DFT results

rVV10 run on zinc molybdenum fluoride (ZnMoF6) (space group No. 12) finished: unit cell volume (Z = 2) = 212.6 Å³
DFT (PBEsol) run on Cd4S3Se (space group P-43m) finished: unit cell volume (8 atoms) = 205.0 Å³, volume per atom = 25.63 Å³
DFT (r2SCAN) run on lanthanum chromium oxide (La2Cr3O12) (space group No. 70) finished: unit cell volume = 2147 Å³, number of formula units Z = 8
r²SCAN+rVV10 run on C2ON2 (space group Cm) finished: unit cell volume = 221.4 Å³, number of formula units Z = 4
SevenNet-0 (machine-learned potential) run on Cu6Zn2N (space group P4/mmm) finished: unit cell volume = 108.5 Å³, number of atoms in the cell = 9, volume per atom = 12.06 Å³
DFT (r2SCAN) run on bismuth aluminum oxide (BiAlO3) (space group No. 54) finished: unit cell volume (20 atoms) = 266.9 Å³
DFT (PBEsol) run on Bi2CuO4 (copper bismuthate) (space group No. 139) finished: unit cell volume (14 atoms) = 189.7 Å³, volume per atom = 13.55 Å³
MACE-MPA-0 (machine-learned potential) run on Zr4BN3 (space group Pm-3m) finished: unit cell volume = 101.3 Å³, number of formula units Z = 1, volume per atom = 12.66 Å³
SevenNet-l3i5 (machine-learned potential) run on Cd5S3Se2 (space group R3m) finished: unit cell volume (hexagonal axes, 30 atoms) = 829.7 Å³
DFT (PBEsol) run on lanthanum lutetium zirconium oxide (LaLu3Zr4O14) (space group No. 166) finished: unit cell volume (hexagonal axes, Z = 3) = 856.1 Å³
DFT (LDA) run on CsCl-type cesium iodide (space group No. 221) finished: unit cell volume = 85.78 Å³, number of formula units Z = 1, volume per atom = 42.89 Å³
DFT (LDA) run on Sb (antimony) (space group No. 229) finished: unit cell volume (2 atoms) = 52.03 Å³
B3LYP run on scheelite-type barium tungstate finished: unit cell volume (24 atoms) = 421.0 Å³
DFT (LDA) run on Ge2SSe (space group No. 31) finished: unit cell volume = 161.0 Å³, number of formula units Z = 2
PET-MAD-S 1.6+D3(BJ) (machine-learned potential) run on Al2O3 (aluminum oxide) (space group No. 160) finished: unit cell volume (hexagonal axes, 15 atoms) = 134.7 Å³
DFT (r2SCAN) run on intermetallic Sc2Rh4ZnIn (space group No. 123) finished: unit cell volume = 124.6 Å³, number of formula units Z = 1
DFT (PBEsol) run on Ba3In2O6 (space group I4/mmm) finished: unit cell volume = 377.6 Å³, number of atoms in the cell = 22, volume per atom = 17.16 Å³
DFT (r2SCAN) run on Ni3Sb (space group Pm-3m) finished: unit cell volume (Z = 1) = 50.37 Å³
DFT (r2SCAN) run on CsTaTeO6 (space group No. 74) finished: unit cell volume = 548.6 Å³, number of formula units Z = 4
r²SCAN+rVV10 run on SbN2H6F5 (space group No. 62) finished: unit cell volume = 491.1 Å³, number of atoms in the cell = 56
hybrid DFT (HSE06) run on ilmenite-type zinc metasilicate (space group No. 148) finished: unit cell volume (hexagonal axes) = 269.1 Å³, number of formula units Z = 6
DFT (r2SCAN) run on lanthanum tungsten nitride (La2WN4) (space group No. 70) finished: unit cell volume (56 atoms) = 955.1 Å³
DFT (r2SCAN) run on iron rhodium sulfide (FeRhS4) (space group No. 14) finished: unit cell volume (12 atoms) = 172.1 Å³, volume per atom = 14.34 Å³
BEEF-vdW run on lanthanum tin telluride (La2Sn2Te) (space group No. 139) finished: unit cell volume (Z = 4) = 647.6 Å³
hybrid DFT (HSE06) run on indium gallium aluminum phosphide (InGa2Al2P5) (space group No. 20) finished: unit cell volume = 855.6 Å³, number of atoms in the cell = 40
DFT (r2SCAN) run on titanium molybdenum germanide (TiMo5Ge2) (space group No. 115) finished: unit cell volume (8 atoms) = 120.2 Å³, volume per atom = 15.02 Å³
PET-OMat-S (machine-learned potential) run on RhCo6Pt (space group P4/mmm) finished: unit cell volume (Z = 1) = 96.17 Å³
PET-OMat-S (machine-learned potential) run on tantalum tungsten rhenium phosphide (TaW2ReP4) (space group No. 187) finished: unit cell volume (Z = 1) = 118.4 Å³, volume per atom = 14.80 Å³
r²SCAN+D3(BJ) run on CuC2N3 (copper(I) dicyanamide) (space group No. 63) finished: unit cell volume = 304.7 Å³, number of atoms in the cell = 24
PET-MAD-S 1.6 (machine-learned potential) run on lanthanum gold arsenide (LaAuAs) (space group No. 194) finished: unit cell volume (6 atoms) = 143.1 Å³
optB88-vdW run on Rb (rubidium) (space group No. 229) finished: unit cell volume = 142.4 Å³, number of atoms in the cell = 2
r²SCAN+rVV10 run on intermetallic Rb2AuBi (space group No. 63) finished: unit cell volume = 613.8 Å³, number of formula units Z = 4